DFT results

YCu$_{2}$GaAl (space group P4/nmm, tetragonal) by r2SCAN → E_above_hull 13 meV/atom, cohesive energy per atom 4.16 eV per atom, DOS at E$_{F}$ 0.47 per eV per atom, γ$_{bare}$ 5.50 mJ/(mol K²), density 6.14 g/cm3
Cr$_{3}$NiN (space group P-4m2, tetragonal) by PBEsol+DMFT → Sommerfeld parameter γ 22.275 mJ/(mol K²)
Sc4Se3S (space group Cmmm) by r2SCAN → E_above_hull 36 meV/atom, cohesive energy per atom 5.22 eV per atom, DOS at E$_{F}$ 0.50 per eV per atom, γ$_{bare}$ 9.44 mJ/(mol K²), density 4.72 g/cm3
YZnGaO4 (space group Pnma) by PET-MAD, harmonic, at constant volume, on a structure that the potential relaxed and DFT didn't → harmonic heat capacity at 298 K by a learned potential 138.6 J/(mol K)